First-principles data

Within r²SCAN+D4, a (0001)-oriented surface of pilsenite (Bi4Te3) is found to have a surface energy per unit area of 0.18 J/m^2.
Within EAM (force field), the FeCoPt2(110) surface (Pmmm, No. 47) (8.7 Å thick film) is found to have a surface energy per unit area of 2.46 J/m^2.
Within r²SCAN+rVV10, the CdBe4Te5(1110) surface (I-4m2, No. 119) (Te termination above CdBe4Te3) is found to have a surface energy per unit area of 0.49 J/m^2.
The (100) surface of RbGaCr2O8 (C2/m) (ending in O over O) was studied in r²SCAN, where its surface energy per unit area equals 0.36 J/m^2.
Within r²SCAN, the Co6Si2B(11-20) surface (P-62m, No. 189) is found to have a surface energy per unit area of 2.33 J/m^2.
the ordered YMg1.5Zn1.5(01-18) surface (R3m, No. 160) was studied in r²SCAN, where its surface energy per unit area equals 1.13 J/m^2.
the RbBaAsSe4(100) surface (Pnma, No. 62) was studied in r²SCAN+rVV10, where its surface energy per unit area equals 0.20 J/m^2.
The (20-21) surface of Ni25Si9 (P-3) (no spin) was studied in r²SCAN, where its surface energy per unit area equals 2.32 J/m^2.
Within GGA-PBEsol, the Sc4PtNi3(11-20) surface (R-3m, No. 166) (11.2 Å thick film) is found to have a surface energy per unit area of 1.45 J/m^2.
the Ta4C3SCl(0001) surface (R3m, No. 160) was studied in GGA-PBEsol, where its surface energy per unit area equals 0.05 J/m^2.
The (010) surface of HfW2RuO8 (Cmm2) (3.4 Å film) was studied in HSE (remark: doubtful: it includes the strain energy of another functional's geometry), where its surface energy per unit area equals 0.95 J/m^2.
the Tm2TeO6(103) surface (P42/mnm, No. 136) was studied in r²SCAN, where its surface energy per unit area equals 1.51 J/m^2.
Within r²SCAN, the Ti4WIr3(314) surface (I4/mmm, No. 139) is found to have a surface energy per unit area of 2.72 J/m^2.
The (001) surface of Ti2NbSi (Cmcm) was studied in r²SCAN, where its surface energy per unit area equals 2.48 J/m^2.
The (110) surface of LiBaAl3N4 (P42/m) was studied in r²SCAN+rVV10, where its surface energy per unit area equals 1.27 J/m^2.
the NiAlSi(100) surface (F-43m, No. 216) (spin-restricted) was studied in r²SCAN, where its surface energy per unit area equals 2.13 J/m^2.